Calculated properties

| Crystal | Space group | Case | Theory | Remark | Result |
|---|---|---|---|---|---|
| amorphous Ge–As–Te–Se (38 at.% Ge, 15 at.% As, 23 at.% Te and 24 at.% Se) | - | - | r2SCAN+rVV10 | a learned potential made the glass | density ρ 4.941 g/cm3; E-modulus 25.524 GPa; average CN 2.925; bond length averaged over all bonds 2.527 Å; formation energy E_f -0.018 eV/atom |
| Cs3AlF6 | I4/m | - | rev-vdW-DF2 | - | effective mass of electrons 0.42 mₑ |
| Ta3TeSeS4 | - | sheet | LDA | doubtful | near-Fermi-level density of states (DOS, window half-width ≈ 0.2 eV) 0.545 states/eV per atom |
| Pd2O3 | Cmmm | - | r2SCAN | - | unscreened plasma energy of the conduction electrons 2.01 eV; lowest bare plasma energy over all polarisations 1.46 eV; lowest volume plasmon energy Ep 6.45 eV; total solar absorptance of an opaque surface 55 %; T_lum (film thickness 10 nm) 32 %; spectral extent of optical hyperbolicity 0.00 eV |
| GdYBr3 | C2/m | - | r2SCAN+rVV10 | - | formation energy relative to the convex hull 25 meV atom⁻¹; cohesive energy Ec 4.36 eV/atom; density ρ 5.39 g/cm3 |
| BaCd2Cl6 | P-31m | - | r2SCAN | - | compression modulus 31 GPa |
| PtSe2 | R-3m | - | r2SCAN + SOC | The undoped crystal's own electrons and holes change the coefficient by 10 μV/K or more up to 10¹⁹ per cm³ at 600 K and up to 10²⁰ at 900 K, and the second set's often at heavier doping and lower temperature too. Those values, of which some even have their sign reversed, hang on the gap, and on giving electrons and holes the same relaxation time. r2SCAN usually makes a gap too narrow. HSE06 gives these bands a gap of 0.76 eV | intrinsic thermopower at 300 K with a scattering rate proportional to the density of states -496 uV/K; intrinsic thermopower at 600 K with a scattering rate proportional to the density of states -228 uV/K; intrinsic thermopower at 900 K with a scattering rate proportional to the density of states -147 uV/K |
| Sr2Ru3O10(100) [C2/m]/Au(110) [Fm-3m], fit 3 | - | - | r2SCAN+rVV10 | - | work of interfacial separation 1.05 J/m2; shortest interatomic distance across the interface 2.07 Å; contact potential across the interface -0.957 eV |
| Ga2Te2Se | Cc | - | r2SCAN+rVV10 | - | elastic tensor component C44 17.6 GPa; elastic tensor component C55 15.5 GPa; elastic tensor component C66 20.6 GPa; elastic tensor component C15 -2.2 GPa; elastic tensor component C25 0.2 GPa; elastic tensor component C35 -3.7 GPa |
| CsF2 | I4/mmm | - | PBEsol | - | lowest q = 0 optical phonon frequency ν_opt (minus sign if imaginary) 109.2 1/cm |
| Sc2CoAl4Si2 | I4/mmm | - | r2SCAN | - | color coordinate L* 74; CIELAB a* 0.00; colour coordinate b* 1; CIE 1976 a,b chroma 1 |
| Ra2NpN3 | Cmme | - | r2SCAN shifted to the HSE06 gap | - | RI (long-wavelength limit) 2.90; electronic contribution to the dielectric constant 8.44; n at 589 nm 2.84; birefringence in the long-wavelength limit 0.280; birefringence Δn at 589 nm 1.133; energy at which direct absorption first reaches 1 per micrometre 1.15 eV |
| MgTi4Co5 | P4/mmm | - | r2SCAN+rVV10 | - | formation energy from the elements -0.32 eV/atom |
| CaPd6Bi | P4/mmm | - | r2SCAN | - | elastic tensor component C11 167 GPa; elastic tensor component C12 102 GPa; elastic tensor component C13 108 GPa; elastic tensor component C33 162 GPa; elastic tensor component C44 60.6 GPa; elastic tensor component C66 49.7 GPa |
| LaNiCuGaSn | P4/nmm | - | r2SCAN | - | rigidity modulus 30.5 GPa; E-modulus 82.9 GPa; Poisson's ratio ν 0.36; density ρ 7.70 g/cm3; K 97.2 GPa; AU 0.95 |
| Rb2Zn2OSe2 | C2/m | - | r2SCAN+rVV10 | - | calculated E_gap 2.35 eV |